1. Al2Rh3Nb (P4/mmm, No. 123): r2SCAN unscreened Drude ħω_p 5.45 eV, smallest eigenvalue of the unscreened plasma frequency tensor 5.28 eV, lowest plasmon energy 20.96 eV, solar absorptance α_s (opaque) 42 %, T_vis of a 10 nm film 20 %, hyperbolic bandwidth 0.00 eV
2. Au2PdLa (Cmcm, No. 63): r2SCAN unscreened Drude ħω_p 3.83 eV, smallest eigenvalue of the unscreened plasma frequency tensor 2.93 eV, lowest plasmon energy 9.97 eV, solar absorptance α_s (opaque) 45 %, T_vis of a 10 nm film 30 %, hyperbolic bandwidth 0.00 eV
3. WTiB4 (Immm, No. 71): r2SCAN unscreened Drude ħω_p 6.96 eV, smallest eigenvalue of the unscreened plasma frequency tensor 6.34 eV, plasmonic figure of merit −ε′/ε″ at 633 nm 0.72, solar absorptance α_s (opaque) 28 %, T_vis of a 10 nm film 23 %, hyperbolic bandwidth 0.00 eV
4. Ga2IrY (Cmcm, No. 63): r2SCAN unscreened Drude ħω_p 4.69 eV, smallest eigenvalue of the unscreened plasma frequency tensor 4.15 eV, solar absorptance α_s (opaque) 44 %, T_vis of a 10 nm film 28 %, average interband ε₂ between 800 and 2500 nm 25
5. PdNi2Hf2 (P4/mbm, No. 127): r2SCAN unscreened Drude ħω_p 3.75 eV, smallest eigenvalue of the unscreened plasma frequency tensor 3.34 eV, lowest plasmon energy 10.76 eV, plasmonic figure of merit −ε′/ε″ at 633 nm 0.10, solar absorptance α_s (opaque) 42 %, T_vis of a 10 nm film 28 %
6. Pt2IrZr (P4/mmm, No. 123): r2SCAN unscreened Drude ħω_p 4.67 eV, smallest eigenvalue of the unscreened plasma frequency tensor 4.42 eV, lowest plasmon energy 13.03 eV, solar absorptance α_s (opaque) 44 %, T_vis of a 10 nm film 18 %, hyperbolic bandwidth 0.00 eV
7. Sn3InIr2Sr2 (Cm, No. 8): r2SCAN unscreened Drude ħω_p 3.96 eV, smallest eigenvalue of the unscreened plasma frequency tensor 3.18 eV, lowest plasmon energy 13.02 eV, plasmonic figure of merit −ε′/ε″ at 633 nm 0.05, solar absorptance α_s (opaque) 47 %, T_vis of a 10 nm film 36 %
8. Zr2N (I41/amd): r2SCAN unscreened Drude ħω_p 3.26 eV, lowest plasmon energy 16.99 eV, plasmonic figure of merit −ε′/ε″ at 633 nm 0.09, solar absorptance α_s (opaque) 44 %, T_vis of a 10 nm film 26 %, hyperbolic bandwidth 0.00 eV
9. Pd2TmGe (Pnma, No. 62): r2SCAN unscreened Drude ħω_p 2.47 eV, smallest eigenvalue of the unscreened plasma frequency tensor 2.14 eV, lowest plasmon energy 13.89 eV, solar absorptance α_s (opaque) 47 %, T_vis of a 10 nm film 23 %, hyperbolic bandwidth 0.00 eV
10. Sr3CaMg8 (R3m): r2SCAN unscreened Drude ħω_p 4.24 eV, lowest plasmon energy 9.62 eV, plasmonic figure of merit −ε′/ε″ at 633 nm 2.4, solar absorptance α_s (opaque) 23 %, T_vis of a 10 nm film 53 %, hyperbolic bandwidth 0.00 eV
11. In9Mg3Sr (C2/m, No. 12): r2SCAN unscreened Drude ħω_p 5.91 eV, smallest eigenvalue of the unscreened plasma frequency tensor 5.54 eV, lowest plasmon energy 11.05 eV, plasmonic figure of merit −ε′/ε″ at 633 nm 1.0, solar absorptance α_s (opaque) 18 %, T_vis of a 10 nm film 14 %
12. CuGe (P63/mmc, No. 194): r2SCAN unscreened Drude ħω_p 8.65 eV, smallest eigenvalue of the unscreened plasma frequency tensor 7.99 eV, lowest plasmon energy 16.78 eV, plasmonic figure of merit −ε′/ε″ at 633 nm 1.3, solar absorptance α_s (opaque) 19 %, T_vis of a 10 nm film 15 %
13. PtMoZr2 (P4/mmm, No. 123): r2SCAN unscreened Drude ħω_p 4.60 eV, smallest eigenvalue of the unscreened plasma frequency tensor 4.35 eV, lowest plasmon energy 11.77 eV, solar absorptance α_s (opaque) 39 %, T_vis of a 10 nm film 16 %, hyperbolic bandwidth 0.00 eV
14. CoMnCaGe2 (I-4m2, No. 119): r2SCAN unscreened Drude ħω_p 2.88 eV, lowest plasmon energy 15.81 eV, solar absorptance α_s (opaque) 53 %, T_vis of a 10 nm film 27 %, hyperbolic bandwidth 0.00 eV, average interband ε₂ between 800 and 2500 nm 18
15. LiSbPo2 (C2/c, No. 15): r2SCAN+rVV10 unscreened Drude ħω_p 1.90 eV, smallest eigenvalue of the unscreened plasma frequency tensor 1.05 eV, lowest plasmon energy 14.74 eV, solar absorptance α_s (opaque) 37 %, T_vis of a 10 nm film 15 %, hyperbolic bandwidth 0.00 eV
16. Hf4CuSi (P4/mcc): r2SCAN unscreened Drude ħω_p 3.00 eV, smallest eigenvalue of the unscreened plasma frequency tensor 2.52 eV, lowest plasmon energy 17.08 eV, solar absorptance α_s (opaque) 41 %, T_vis of a 10 nm film 27 %, hyperbolic bandwidth 0.00 eV
17. GaAuCuMn (F-43m, No. 216): r2SCAN unscreened Drude ħω_p 6.94 eV, lowest plasmon energy 13.53 eV, plasmonic figure of merit −ε′/ε″ at 633 nm 0.61, solar absorptance α_s (opaque) 36 %, T_vis of a 10 nm film 38 %, average interband ε₂ between 800 and 2500 nm 18
18. AgCuRhMg (F-43m, No. 216): r2SCAN unscreened Drude ħω_p 5.23 eV, plasmonic figure of merit −ε′/ε″ at 633 nm 0.48, solar absorptance α_s (opaque) 38 %, T_vis of a 10 nm film 32 %, average interband ε₂ between 800 and 2500 nm 29
19. ZnRhTb (Pnma, No. 62): r2SCAN unscreened Drude ħω_p 3.97 eV, smallest eigenvalue of the unscreened plasma frequency tensor 3.05 eV, lowest plasmon energy 13.46 eV, plasmonic figure of merit −ε′/ε″ at 633 nm 0.04, solar absorptance α_s (opaque) 40 %, T_vis of a 10 nm film 21 %
20. Bi2RhSr (Cmcm, No. 63): r2SCAN+rVV10 unscreened Drude ħω_p 3.13 eV, smallest eigenvalue of the unscreened plasma frequency tensor 2.19 eV, lowest plasmon energy 13.04 eV, plasmonic figure of merit −ε′/ε″ at 633 nm 0.20, solar absorptance α_s (opaque) 46 %, T_vis of a 10 nm film 35 %
21. Al2CuBa (Cmcm, No. 63): r2SCAN unscreened Drude ħω_p 4.13 eV, smallest eigenvalue of the unscreened plasma frequency tensor 3.29 eV, lowest plasmon energy 10.68 eV, solar absorptance α_s (opaque) 46 %, T_vis of a 10 nm film 30 %, hyperbolic bandwidth 0.00 eV
22. ZnAg6Mg5 (Immm, No. 71): r2SCAN unscreened Drude ħω_p 7.58 eV, smallest eigenvalue of the unscreened plasma frequency tensor 7.15 eV, lowest plasmon energy 8.08 eV, plasmonic figure of merit −ε′/ε″ at 633 nm 0.43, solar absorptance α_s (opaque) 19 %, T_vis of a 10 nm film 21 %
23. BiZr2Sb2 (P4/mbm, No. 127): r2SCAN unscreened Drude ħω_p 3.10 eV, smallest eigenvalue of the unscreened plasma frequency tensor 2.90 eV, lowest plasmon energy 16.82 eV, solar absorptance α_s (opaque) 46 %, T_vis of a 10 nm film 22 %, hyperbolic bandwidth 0.00 eV
24. InCaSr2O (P4/mmm, No. 123): r2SCAN+rVV10 unscreened Drude ħω_p 3.10 eV, smallest eigenvalue of the unscreened plasma frequency tensor 2.57 eV, lowest plasmon energy 8.14 eV, solar absorptance α_s (opaque) 61 %, T_vis of a 10 nm film 41 %, hyperbolic bandwidth 0.34 eV
25. BaYAu2 (P4/mmm): r2SCAN unscreened Drude ħω_p 4.53 eV, smallest eigenvalue of the unscreened plasma frequency tensor 4.34 eV, lowest plasmon energy 9.99 eV, plasmonic figure of merit −ε′/ε″ at 633 nm 0.29, solar absorptance α_s (opaque) 42 %, T_vis of a 10 nm film 51 %
26. GaAc (Cmcm, No. 63): r2SCAN unscreened Drude ħω_p 2.45 eV, smallest eigenvalue of the unscreened plasma frequency tensor 2.24 eV, lowest plasmon energy 11.23 eV, solar absorptance α_s (opaque) 46 %, T_vis of a 10 nm film 22 %, hyperbolic bandwidth 0.00 eV
27. Ir3Ni2Y (P6/mmm, No. 191): r2SCAN unscreened Drude ħω_p 4.94 eV, smallest eigenvalue of the unscreened plasma frequency tensor 4.37 eV, lowest plasmon energy 15.07 eV, plasmonic figure of merit −ε′/ε″ at 633 nm 0.42, solar absorptance α_s (opaque) 31 %, T_vis of a 10 nm film 16 %
28. IrSrGe (P213, No. 198): r2SCAN unscreened Drude ħω_p 3.42 eV, lowest plasmon energy 12.97 eV, solar absorptance α_s (opaque) 50 %, T_vis of a 10 nm film 28 %, average interband ε₂ between 800 and 2500 nm 16
29. SrSnSb2 (I4/mcm): r2SCAN+rVV10 unscreened Drude ħω_p 1.74 eV, lowest plasmon energy 13.50 eV, onset of interband transitions 0.56 eV, solar absorptance α_s (opaque) 54 %, T_vis of a 10 nm film 20 %, hyperbolic bandwidth 0.00 eV
30. Fe4ZrB4 (P42/nmc, No. 137): r2SCAN unscreened Drude ħω_p 1.70 eV, lowest plasmon energy 23.12 eV, solar absorptance α_s (opaque) 44 %, T_vis of a 10 nm film 19 %, average interband ε₂ between 800 and 2500 nm 40
31. Ca2Pd6ZnB (R-3m): r2SCAN unscreened Drude ħω_p 3.61 eV, smallest eigenvalue of the unscreened plasma frequency tensor 3.40 eV, plasmonic figure of merit −ε′/ε″ at 633 nm 0.11, solar absorptance α_s (opaque) 43 %, T_vis of a 10 nm film 23 %, hyperbolic bandwidth 0.00 eV
32. MgAuZnGa (R3m): r2SCAN unscreened Drude ħω_p 7.39 eV, smallest eigenvalue of the unscreened plasma frequency tensor 6.08 eV, lowest plasmon energy 13.33 eV, plasmonic figure of merit −ε′/ε″ at 633 nm 0.65, solar absorptance α_s (opaque) 29 %, T_vis of a 10 nm film 28 %